DFT results

1. rhombohedral Hf$_4$CN$_3$ (space group R$\bar{3}$m): r2SCAN energy above hull 23 meV/atom, cohesive energy 7.65 eV/atom, states at Fermi level 0.26 per eV per atom, unenhanced Sommerfeld coefficient 4.96 mJ/(mol K²), density 13.48 g/cm³, formation energy with spin-orbit coupling -1.715 eV/atom
2. rhombohedral Al$_8$MgLa$_3$ (space group R3m): r2SCAN energy above hull 62 meV/atom, cohesive energy 3.91 eV/atom, states at Fermi level 0.68 per eV per atom, unenhanced Sommerfeld coefficient 19.2 mJ/(mol K²), density 4.21 g/cm³